formula	symmetry	method	remark	result
LaThBi	I4/mmm	r2SCAN+rVV10	-	magnetic moment 0.00 μB/formula unit
RbAg2F6	Aea2	r2SCAN	-	total spin moment 0.00 μB per formula unit
Co4AsP3	Pm, no. 6	r2SCAN	-	magnetic moment 1.22 μB/formula unit
Sc4CoCu	P4/mmm	r2SCAN	-	total magnetic moment per formula unit 0.00 μB
FeCoNi	Pnma, no. 62	HSE06	another spin order may be lower	magnetic moment per formula unit 5.44 μB
Ta4OsFe3	P4/mmm, no. 123	PBEsol	another spin order may be lower	total magnetic moment per formula unit 3.38 μB
TbNi3CuZn	R3m	PBEsol	4f moments left out	total spin moment 0.00 μB per formula unit
CsTa2O5F	I-4m2, no. 119	r2SCAN+rVV10	-	total magnetic moment 0.00 μB per formula unit
YTiO3	Cc	r2SCAN+U	-	total magnetic moment 0.00 μB/formula unit
SmMnSi	P4/nmm, no. 129	PBEsol	other calculations of this phase find no net moment	net moment per formula unit 7.86 μB
FeNi9Cu2	P4/mmm, no. 123	PBEsol	-	total spin moment 7.62 μB/formula unit
SnHfReS6	P3m1, no. 156	rMS-RPBEl	another spin order may be lower	net moment per formula unit 0.89 μB
Tb2BeAl2B7	Amm2, no. 38	r2SCAN	4f moments left out	magnetic moment 0.00 μB per formula unit
ZnZrSe2S	P-3m1, no. 164	r2SCAN	-	total magnetic moment 0.00 μB/formula unit
EuZn2P2	P-3m1	r2SCAN0	-	net moment per formula unit 7.0 μB
Co4Pt3	I4/mmm	r2SCAN	-	magnetic moment per formula unit 8.78 μB
CsNiCrF6	Imma, no. 74	PBE	-	magnetic moment 1.00 μB per formula unit
Cs2GdYO4	P-3m1, no. 164	r2SCAN	-	magnetic moment 0.00 μB/formula unit
ZrBr4 (zirconium tetrabromide)	I-42m, no. 121	r2SCAN+rVV10	-	magnetic moment per formula unit 0.00 μB
Ag3Cl4	R-3m, no. 166	r2SCAN+rVV10	the magnetic order is undecided	total magnetic moment 0.65 μB per formula unit
BaCa2Cd4Zn2	Imma, no. 74	r2SCAN	-	magnetic moment per formula unit 0.00 μB
SrCrO2	P4/mmm, no. 123	HSE06	not the ground state	net moment 4.00 μB/formula unit
Heusler FeNi2Si	-	AM05	other calculations of this phase find no net moment	net magnetic moment 3.02 μB per formula unit
WCoB	Pnma	r2SCAN	-	total magnetic moment 0.00 μB per formula unit